First-principles data

Electrons in Ba2SrAl2As4 (space group C2/m) was studied in HSE06 with spin–orbit coupling, where its highest power factor normalised by the relaxation time at 300 K equals 4.4 ×10¹⁰ W/(m K² s), its highest power factor normalised by the relaxation time at 600 K equals 14 ×10¹⁰ W/(m K² s) and its highest power factor normalised by the relaxation time at 900 K equals 27 ×10¹⁰ W/(m K² s).
Within r2SCAN meta-GGA, Ca₂Au₂Al (space group C2/m, monoclinic) is found to have a 3d-projected local density of states at the Fermi level per eV per calcium atom of 0.53, a 5d-projected local density of states at the Fermi level per eV per gold atom of 0.087 and a 3p-projected local density of states at the Fermi level per eV per aluminum atom of 0.94.
Within DFT (PBEsol), Ta₄Al₂CN (space group P3̄m1, trigonal) (remark: without LO-TO splitting) is found to have a maximum zone-center phonon frequency (no LO-TO splitting) of 698 cm^-1.
Ni₆Cu₅In (space group P2/m, monoclinic) was studied in r2SCAN meta-GGA, where its per-atom electron population of the occupied In(5p) states equals 2.7 and its occupied In 5p band center relative to the Fermi level equals -4.08 eV.
Within r2SCAN meta-GGA, a dilute Al impurity in SmRhSn (space group P6̄2m, hexagonal) (remark: it replaces Sn; with a chemical potential of -1.19 eV for the replaced atom) is found to have a solution energy relative to the elemental solute of -0.90 eV.
Within r2SCAN meta-GGA, SrSnF4 (space group P4/nmm) is found to have an E_f of -3.31 eV/atom.
Within r²SCAN+U, Cs₂NaUBr₆ (space group Fm3̄m, cubic) is found to have an on-site magnetic moment m_U of 2.77 Bohr magnetons.
Within r²SCAN with spin–orbit coupling, p-type carriers in delafossite CuRhO₂ (space group R3̄m, rhombohedral) (remark: The undoped crystal's own electrons and holes change the coefficient by 10 μV/K or more up to 10¹⁹ per cm³ at 900 K, and the second set's often at heavier doping and lower temperature too. Those values, of which some even have their sign reversed, hang on the gap, and on giving electrons and holes the same relaxation time. r2SCAN usually makes a gap too narrow. HSE06 gives these bands a gap of 2.26 eV) is found to have a thermoelectric power (TEP) at 900 K with doping of 1e+18 per cubic centimetre of -235 μV K⁻¹, a thermoelectric power (TEP) at 900 K with doping of 1e+19 per cubic centimetre of 519 μV K⁻¹, a thermoelectric power (TEP) at 900 K with doping of 1e+20 per cubic centimetre of 444 μV K⁻¹ and a thermoelectric power (TEP) at 900 K with doping of 1e+21 per cubic centimetre of 248 μV K⁻¹.